DFT results

| compound | symmetry | method | result |
|---|---|---|---|
| IrCuGa4 | I41/amd | r2SCAN | partial DOS of Ir 5d states at E_F per eV and Ir atom 0.52; partial DOS of Cu 3d states at E_F per eV and Cu atom 0.076; partial DOS of Ga 4s states at E_F per eV and Ga atom 0.058; partial DOS of Ga 4p states at E_F per eV and Ga atom 0.31 |
| Sc4MgFe | F-43m | r2SCAN | partial DOS of Sc 3d states at E_F per eV and Sc atom 0.98; partial DOS of Fe 3d states at E_F per eV and Fe atom 0.62 |
| CeNiSi2 | Cmcm | r2SCAN | partial DOS of Ce 5d states at E_F per eV and Ce atom 0.35; partial DOS of Ce 4f states at E_F per eV and Ce atom 2.73; partial DOS of Ni 3d states at E_F per eV and Ni atom 0.24; partial DOS of Si 3p states at E_F per eV and Si atom 0.15 |
| Ni2Pt | Immm | r2SCAN | partial DOS of Ni 3d states at E_F per eV and Ni atom 1.24; partial DOS of Pt 5d states at E_F per eV and Pt atom 0.62 |
| Cs2RbZnF6 | #225 | r2SCAN | partial DOS of Zn 3d states at E_F per eV and Zn atom 1.63; partial DOS of F 2p states at E_F per eV and F atom 0.78 |
| YHfP2 | R-3m | r2SCAN | partial DOS of Y 4d states at E_F per eV and Y atom 0.36; partial DOS of Hf 5d states at E_F per eV and Hf atom 0.70; partial DOS of P 3p states at E_F per eV and P atom 0.11 |
| Sc3RuCu2 | #123 | r2SCAN | partial DOS of Sc 3d states at E_F per eV and Sc atom 0.64; partial DOS of Ru 4d states at E_F per eV and Ru atom 0.26; partial DOS of Cu 3d states at E_F per eV and Cu atom 0.10 |
| Ni3ZnSi5 | C2/c | r2SCAN | partial DOS of Ni 3d states at E_F per eV and Ni atom 0.15; partial DOS of Zn 3d states at E_F per eV and Zn atom 0.013; partial DOS of Si 3p states at E_F per eV and Si atom 0.20 |
| Ni12IrZn3 | P4/mmm | r2SCAN | partial DOS of Ni 3d states at E_F per eV and Ni atom 0.80; partial DOS of Ir 5d states at E_F per eV and Ir atom 0.97; partial DOS of Zn 3d states at E_F per eV and Zn atom 0.019 |
| PdAuO2 | C2/m | r2SCAN | partial DOS of Pd 4d states at E_F per eV and Pd atom 0.14; partial DOS of Au 5d states at E_F per eV and Au atom 0.086; partial DOS of O 2p states at E_F per eV and O atom 0.058 |
| YbNiGa | Pnma | r2SCAN | partial DOS of Yb 5d states at E_F per eV and Yb atom 0.52; partial DOS of Yb 4f states at E_F per eV and Yb atom 1.35; partial DOS of Ni 3d states at E_F per eV and Ni atom 0.56; partial DOS of Ga 4s states at E_F per eV and Ga atom 0.036; partial DOS of Ga 4p states at E_F per eV and Ga atom 0.66 |
| Pd9Si2 | Pnma | r2SCAN | partial DOS of Pd 4d states at E_F per eV and Pd atom 0.33; partial DOS of Si 3p states at E_F per eV and Si atom 0.31 |
| Co2NiPdN | #123 | r2SCAN | partial DOS of Co 3d states at E_F per eV and Co atom 0.90; partial DOS of Ni 3d states at E_F per eV and Ni atom 0.91; partial DOS of Pd 4d states at E_F per eV and Pd atom 0.44; partial DOS of N 2p states at E_F per eV and N atom 0.13 |
| SrRh3Ga2 | #191 | r2SCAN | partial DOS of Sr 4d states at E_F per eV and Sr atom 0.17; partial DOS of Rh 4d states at E_F per eV and Rh atom 0.54; partial DOS of Ga 4s states at E_F per eV and Ga atom 0.043; partial DOS of Ga 4p states at E_F per eV and Ga atom 0.26 |
| TiAu4 | #87 | r2SCAN | partial DOS of Ti 3d states at E_F per eV and Ti atom 1.25; partial DOS of Au 5d states at E_F per eV and Au atom 0.070 |
| Y6AuTe5 | #12 | r²SCAN+rVV10 | partial DOS of Y 4d states at E_F per eV and Y atom 0.42; partial DOS of Au 5d states at E_F per eV and Au atom 0.089; partial DOS of Te 5s states at E_F per eV and Te atom 0.003; partial DOS of Te 5p states at E_F per eV and Te atom 0.050 |